V2Fe (Fddd) | PET-OMat-S (machine-learned potential) | cell volume (Z = 8): 298.6 Å³
orthorhombic AgCa (Cmcm) | r2SCAN+SOC | cell volume: 214.4 Å³ | number of formula units Z: 4
double perovskite TaLuBa2O6 | r²SCAN | cell volume: 589.6 Å³ | number of atoms in the cell: 40
monoclinic Ni4PdFe (C2/m) | PBEsol | cell volume (Z = 2): 135.6 Å³
trigonal Mo2Nb3TiC3 (P3m1) | r²SCAN | cell volume: 120.0 Å³ | number of formula units Z: 1 | volume per atom: 13.33 Å³
tetragonal RhNi2Nb (P4/mmm) | r²SCAN | cell volume: 51.64 Å³ | number of atoms in the cell: 4 | volume per atom: 12.91 Å³
orthorhombic ordered In0.2Al0.8As0.2Sb0.4P0.4 (Imm2) | r²SCAN | cell volume: 507.1 Å³ | number of atoms in the cell: 20
orthorhombic PbNaF3 (Cmcm) | r2SCAN+rVV10 | cell volume (Z = 4): 292.8 Å³